Computed values

Crystal & Symmetry & Theory & Remark & Result \\
\hline
BaGd4Si3O13 & P63 & DFT (r2SCAN) & the magnetic order is undecided & net magnetic moment 0.00 μB per formula unit \\
TbGa3(BO3)4 & R32 & DFT (r2SCAN) & 4f moments left out & magnetic moment 0.00 μB per formula unit \\
PdNpBr6 & C2/m & r²SCAN+rVV10 & - & net moment 0.00 μB/formula unit \\
MnFe2Al & I4/mmm & AM05+SOC & - & magnetic moment 0.00 μB/formula unit \\
Zr2Ag2Al & P4/mbm & DFT (r2SCAN) & - & magnetic moment 0.00 μB per formula unit \\
Nb32Ge15B & Cm & DFT-PBEsol & - & net moment 0.00 μB/formula unit \\
Re10OsC3N2 & P3m1 & DFT (r2SCAN) & - & net magnetic moment 0.00 μB per formula unit \\
Zr2CoAs2 & P63/mmc & DFT (r2SCAN) & other calculations of this phase find no net moment & net moment 0.90 μB per formula unit \\
Cs3Bi & Pm-3m & DFT (r2SCAN) & - & net magnetic moment 0.00 μB/formula unit \\
Mn6AgCu2O12 & P-3 & DFT (r2SCAN) & another spin order may be lower & magnetic moment per formula unit 21.0 μB \\
Ce3P2Te & P-3m1 & DFT (r2SCAN) & the magnetic order is undecided & net moment 0.00 μB/formula unit \\
BaCuNiF6 & C2 & MGGAC & another spin order may be lower & net moment per formula unit 3.00 μB \\